First-principles data

VN<sub>3</sub>S<sub>2</sub>Cl<sub>2</sub> in P-1, No. 2 | r2SCAN+rVV10 shifted to the HSE06 gap | computed absorption onset relative to the band gap: 0.14 eV | E<sub>onset</sub> (direct absorption, α = 10/μm): 1.91 eV | optical absorption coefficient for vertical transitions at a wavelength of 589 nm: 13 per μm | photovoltaic efficiency limit of a 0.5 μm film from direct optical transitions: 25.4 %
KNiFe<sub>2</sub>Br<sub>8</sub> (potassium nickel iron bromide) in P1, No. 1 | r2SCAN+U+rVV10 shifted to the HSE06 gap | computed absorption onset relative to the band gap: 0.20 eV | E<sub>onset</sub> (direct absorption, α = 10/μm): 2.68 eV | optical absorption coefficient for vertical transitions at a wavelength of 589 nm: 0.00 per μm | photovoltaic efficiency limit of a 0.5 μm film from direct optical transitions: 18.4 %
Hg3VO2F6 in C2/m | r2SCAN+U+rVV10 shifted to the HSE06 gap | computed absorption onset relative to the band gap: 0.33 eV | E<sub>onset</sub> (direct absorption, α = 10/μm): 4.08 eV | optical absorption coefficient for vertical transitions at a wavelength of 589 nm: 0.00 per μm | photovoltaic efficiency limit of a 0.5 μm film from direct optical transitions: 4.1 %
OsCl4 in Cmmm | r2SCAN+rVV10 shifted to the HSE06 gap | computed absorption onset relative to the band gap: 0.23 eV | E<sub>onset</sub> (direct absorption, α = 10/μm): 2.57 eV | optical absorption coefficient for vertical transitions at a wavelength of 589 nm: 0.039 per μm | photovoltaic efficiency limit of a 0.5 μm film from direct optical transitions: 15.9 %
Cs<sub>5</sub>AgPoO<sub>2</sub> in P4/mmm, No. 123 | r2SCAN shifted to the HSE06 gap with spin–orbit coupling | computed absorption onset relative to the band gap: 0.37 eV | E<sub>onset</sub> (direct absorption, α = 10/μm): 2.77 eV | optical absorption coefficient for vertical transitions at a wavelength of 589 nm: 0.00 per μm | photovoltaic efficiency limit of a 0.5 μm film from direct optical transitions: 12.4 %
NaCu2HfCl8 in P-1 | r2SCAN+rVV10 shifted to the HSE06 gap | computed absorption onset relative to the band gap: 0.00 eV | E<sub>onset</sub> (direct absorption, α = 10/μm): 1.02 eV | optical absorption coefficient for vertical transitions at a wavelength of 589 nm: 0.44 per μm | photovoltaic efficiency limit of a 0.5 μm film from direct optical transitions: 21.6 %
Cs3KCu2F9 in P-3m1 | r2SCAN shifted to the HSE06 gap | computed absorption onset relative to the band gap: 0.03 eV | E<sub>onset</sub> (direct absorption, α = 10/μm): 0.92 eV | optical absorption coefficient for vertical transitions at a wavelength of 589 nm: 0.061 per μm | photovoltaic efficiency limit of a 0.5 μm film from direct optical transitions: 17.2 %
CuMn<sub>3</sub>Br<sub>8</sub> (copper manganese bromide) in C2/m, No. 12 | r2SCAN+U+rVV10 shifted to the HSE06 gap | computed absorption onset relative to the band gap: 0.31 eV | E<sub>onset</sub> (direct absorption, α = 10/μm): 2.27 eV | optical absorption coefficient for vertical transitions at a wavelength of 589 nm: 4.3 per μm | photovoltaic efficiency limit of a 0.5 μm film from direct optical transitions: 25.2 %
NaAgCu<sub>2</sub>Cl<sub>4</sub> (sodium silver copper chloride) in I-42m, No. 121 | r2SCAN shifted to the HSE06 gap | computed absorption onset relative to the band gap: 0.03 eV | E<sub>onset</sub> (direct absorption, α = 10/μm): 4.65 eV | optical absorption coefficient for vertical transitions at a wavelength of 589 nm: 0.00 per μm | photovoltaic efficiency limit of a 0.5 μm film from direct optical transitions: 9.7 %
CaP<sub>3</sub>O<sub>9</sub> in C222<sub>1</sub>, No. 20 | r2SCAN shifted to the HSE06 gap | computed absorption onset relative to the band gap: 0.01 eV | E<sub>onset</sub> (direct absorption, α = 10/μm): 0.99 eV | photovoltaic efficiency limit of a 0.5 μm film from direct optical transitions: 28.8 %
Sr<sub>2</sub>MnZrSe<sub>5</sub> (strontium manganese zirconium selenide) in Cmc2<sub>1</sub>, No. 36 | r2SCAN+rVV10 shifted to the HSE06 gap | computed absorption onset relative to the band gap: 0.32 eV | E<sub>onset</sub> (direct absorption, α = 10/μm): 2.24 eV | optical absorption coefficient for vertical transitions at a wavelength of 589 nm: 2.9 per μm | photovoltaic efficiency limit of a 0.5 μm film from direct optical transitions: 23.0 %
Cs<sub>5</sub>AcO<sub>4</sub> (cesium actinium oxide) in C2/m, No. 12 | r2SCAN+rVV10 shifted to the HSE06 gap | computed absorption onset relative to the band gap: 0.77 eV | E<sub>onset</sub> (direct absorption, α = 10/μm): 3.48 eV | optical absorption coefficient for vertical transitions at a wavelength of 589 nm: 0.00 per μm | photovoltaic efficiency limit of a 0.5 μm film from direct optical transitions: 4.0 %
BaAs<sub>2</sub>Te<sub>4</sub> in Fdd2, No. 43 | r2SCAN+rVV10 shifted to the HSE06 gap | computed absorption onset relative to the band gap: 0.32 eV | E<sub>onset</sub> (direct absorption, α = 10/μm): 1.62 eV | optical absorption coefficient for vertical transitions at a wavelength of 589 nm: 27 per μm | photovoltaic efficiency limit of a 0.5 μm film from direct optical transitions: 20.9 %
triclinic UCu<sub>2</sub>NaBr<sub>8</sub> in P-1, #2 | r2SCAN+U shifted to the HSE06 gap | computed absorption onset relative to the band gap: 0.01 eV | E<sub>onset</sub> (direct absorption, α = 10/μm): 1.55 eV | optical absorption coefficient for vertical transitions at a wavelength of 589 nm: 6.1 per μm | photovoltaic efficiency limit of a 0.5 μm film from direct optical transitions: 31.9 %
Bi<sub>2</sub>InSe<sub>4</sub>Cl in C2/m, No. 12 | r2SCAN+rVV10 shifted to the HSE06 gap | computed absorption onset relative to the band gap: 0.36 eV | E<sub>onset</sub> (direct absorption, α = 10/μm): 2.50 eV | optical absorption coefficient for vertical transitions at a wavelength of 589 nm: 1.4 per μm | photovoltaic efficiency limit of a 0.5 μm film from direct optical transitions: 17.1 %
TlBi<sub>2</sub>NpO<sub>8</sub> (thallium bismuth neptunium oxide) in C2/m, No. 12 | r2SCAN shifted to the HSE06 gap with spin–orbit coupling | computed absorption onset relative to the band gap: 0.15 eV | E<sub>onset</sub> (direct absorption, α = 10/μm): 1.53 eV | optical absorption coefficient for vertical transitions at a wavelength of 589 nm: 6.3 per μm | photovoltaic efficiency limit of a 0.5 μm film from direct optical transitions: 27.8 %